First-principles data

formula & symmetry & functional & result \\
\hline
Ba$_{3}$Au & R-3m & r2SCAN meta-GGA & unit cell volume (hexagonal axes) 661.4 Å³; number of atoms in the cell 12 \\
YNi$_{2}$B$_{2}$C & I4/mmm & AM05 & unit cell volume (12 atoms) 126.3 Å³ \\
IrPd$_{7}$ & Fm-3m & mBEEF & unit cell volume (32 atoms) 463.2 Å³ \\
AlTa$_{2}$W$_{8}$ & C2/m & r2SCAN meta-GGA & unit cell volume 355.4 Å³; number of formula units Z 2 \\
Ti$_{3}$InN & Pm-3m & OFR2 & unit cell volume (5 atoms) 72.28 Å³; volume per atom 14.46 Å³ \\
beta-Ag$_{2}$MoO$_{4}$ & - & HSE06 hybrid DFT & unit cell volume (56 atoms) 827.7 Å³ \\
Cs$_{2}$TiF$_{2}$Cl$_{4}$ & C2/m & PET-MAD-S 1.6 (machine-learned potential) & unit cell volume 515.8 Å³; number of atoms in the cell 18; volume per atom 28.66 Å³ \\
SrWF$_{6}$ & P312 & PET-MAD-S 1.6 (machine-learned potential) & unit cell volume (8 atoms) 135.6 Å³; volume per atom 16.96 Å³ \\